DFT results

When Ca2Au4Zn3Sn (space group P-4m2) is calculated with r2SCAN meta-GGA, the average volume per atom is 21 A^3/atom.

When Ca2La3Sb3O14 (space group R-3m) is calculated with r2SCAN meta-GGA, the average volume per atom is 14 A^3/atom.